According to r2SCAN+rVV10, BiCs2K4P (P4/mmm) has a volume of the unit cell (Z = 1) of 293.6 Å³ and a volume per atom of 36.70 Å³.